Ga2PAs in P3m1 by GGA-PBEsol -> unit cell volume (12 atoms) 256.1 Å³
Zr₃Pt₄P₄ in No. 121 by PET-OMat-S (machine-learned potential) -> unit cell volume (Z = 2) 428.6 Å³
Nb8AsSe in Amm2 by r2SCAN meta-GGA -> unit cell volume 357.0 Å³, number of formula units Z 2
Rh₇Cd in No. 225 by GGA-PBEsol -> unit cell volume 450.1 Å³, number of atoms in the cell 32
Nb₃MoN₂ in No. 156 by r2SCAN meta-GGA -> unit cell volume (6 atoms) 80.04 Å³
WSi2C3 in P3m1 by SevenNet-0 (machine-learned potential) -> unit cell volume (Z = 2) 133.9 Å³
GeBiTe₂Se in No. 5 by r2SCAN+D3(BJ) -> unit cell volume (Z = 4) 646.5 Å³
Nb4Cu3 in P6/mmm by MS-PBEl -> unit cell volume 105.5 Å³, number of formula units Z 1
MgZnO2 in R-3m by SevenNet-l3i5 (machine-learned potential) -> unit cell volume (hexagonal axes) 119.0 Å³, number of formula units Z 3
AgSnBi in P-43m by GGA-PBEsol -> unit cell volume 318.3 Å³, number of formula units Z 4
HgGa₄Sb₄Te in No. 160 by HSE06 hybrid DFT -> unit cell volume (hexagonal axes) 902.3 Å³, number of atoms in the cell 30
Mn6AlGaC2 in Fm-3m by MACE-MPA-0 (machine-learned potential) -> unit cell volume 457.5 Å³, number of formula units Z 4, volume per atom 11.44 Å³
NbI4Br in Pmmn by r2SCAN+rVV10 -> unit cell volume (Z = 2) 528.4 Å³
Al₃PAs₂ in No. 156 by PET-OMAD-S (machine-learned potential) -> unit cell volume (Z = 1) 132.3 Å³
Cu2HgTiS4 in I-42m by r2SCAN+rVV10 -> unit cell volume 318.5 Å³, number of atoms in the cell 16
NiP₂O₆ in No. 2 by GGA-PBEsol -> unit cell volume (Z = 3) 333.6 Å³, volume per atom 12.36 Å³
KYCo₂O₆ in No. 123 by r2SCAN meta-GGA -> unit cell volume 104.6 Å³, number of atoms in the cell 10, volume per atom 10.46 Å³
LaPtPO in No. 194 by r2SCAN+rVV10 -> unit cell volume 299.7 Å³, number of formula units Z 4
Ge₂BiSbTe₅ in No. 8 by GGA-PBEsol -> unit cell volume 551.4 Å³, number of formula units Z 2, volume per atom 30.64 Å³
Ge₂CSi₇ in No. 1 by GGA-PBE -> unit cell volume (Z = 1) 185.5 Å³
PtPd₄Cu₃ in No. 47 by HSE06 hybrid DFT -> unit cell volume 111.6 Å³, number of formula units Z 1
AlTaO4 in Cmmm by SevenNet-0 (machine-learned potential) -> unit cell volume (Z = 2) 127.1 Å³, volume per atom 10.59 Å³
K3LiU2S6 in C2/m by r2SCAN+rVV10 -> unit cell volume 611.5 Å³, number of formula units Z 2, volume per atom 25.48 Å³
Na₃Li in No. 225 by GGA-PBE -> unit cell volume 516.2 Å³, number of formula units Z 4